* Y2InN (Cmcm): r²SCAN E_above_hull 76 meV/atom, energy of cohesion 5.08 eV per atom, N(EF) 0.31 per eV per atom, band-structure Sommerfeld coefficient γ_band 2.92 mJ/(mol K²), crystallographic density Dx 6.21 g cm⁻³
* TiCo2NiAl2 (Amm2): PBEsol+DMFT Sommerfeld coefficient γ 11.826 mJ/(mol K²)
* Ca4Ni2Ga3 (C2/m): r²SCAN E_above_hull 68 meV/atom, energy of cohesion 3.29 eV per atom, N(EF) 0.46 per eV per atom, band-structure Sommerfeld coefficient γ_band 9.81 mJ/(mol K²), crystallographic density Dx 3.99 g cm⁻³
* NbCo2Ni (R-3m), (0001) slab, d_slab = 6.2 Å: PBEsol+DMFT Sommerfeld coefficient γ 26.048 mJ/(mol K²)
* La2RuGa12 (P4/nbm): r²SCAN E_above_hull 32 meV/atom, energy of cohesion 3.67 eV per atom, N(EF) 0.27 per eV per atom, band-structure Sommerfeld coefficient γ_band 9.4 mJ/(mol K²), crystallographic density Dx 6.87 g cm⁻³
* NiGe2P3 (Cm): PBEsol+DMFT Sommerfeld coefficient γ 5.094 mJ/(mol K²)
* MgMnV(PO4)2F2 (P-1): r2SCAN+U CV at 50 K 32 J/(mol K), CV at 100 K 98 J/(mol K), CV at 200 K 198 J/(mol K), CV at 298 K 256 J/(mol K), CV at 600 K 330 J/(mol K), CV at 1000 K 356 J/(mol K)
* HfZrZn2Ga2 (P-3m1): r²SCAN E_above_hull 13 meV/atom, energy of cohesion 3.95 eV per atom, N(EF) 0.33 per eV per atom, band-structure Sommerfeld coefficient γ_band 4.74 mJ/(mol K²), crystallographic density Dx 8.89 g cm⁻³, ΔHf (incl. SOC) -0.499 eV per atom